Simulation summary

BaZrF6 (R-3) / DFT-HSE06 / calculated bandgap: 8.96 eV
MgHfSe3 (Cmc21) / DFT-HSE06 / calculated bandgap: 2.05 eV
Zr2Mn5Sn3 (P4/nmm) / DFT-r2SCAN / calculated bandgap: 0.00 eV
Rb2AlNp3O12 (R-3m) / DFT-HSE06 / calculated bandgap: 0.00 eV
Mn6Co5Rh (Immm) / DFT-r2SCAN / calculated bandgap: 0.00 eV
Sr2CaUN4 (P2/m) / DFT-r2SCAN / calculated bandgap: 1.26 eV
SnGeSSe3 (P2_1/m), +4.5% biaxial strain in the (100) plane / HSE06+D3 / calculated bandgap: 0.87 eV
LiEuLuSe3 (C2/m) / DFT-HSE06 / calculated bandgap: 1.18 eV
Pb2MgO2Cl2 (C2/m) / DFT-HSE06 / calculated bandgap: 3.65 eV
rock-salt ZrC (Fm-3m) / DFT-PBE / calculated bandgap: 0.00 eV
InAl3As4 (Pm), on the lattice of InAl3P4 / GLLB-SC / calculated bandgap: 2.12 eV
InAlO3 (R3m), +0.5% uniaxial strain along [11-20] / DFT-HSE06 / calculated bandgap: 3.89 eV
SnO2 (Fd-3m) / DD-r2SCANH / calculated bandgap: 5.07 eV [experimental value: SnO2 (rutile, P42/mnm): band gap = 3.7 eV (0 K)]
Li2TiF6 (P-31m) / r2SCANh / calculated bandgap: 6.35 eV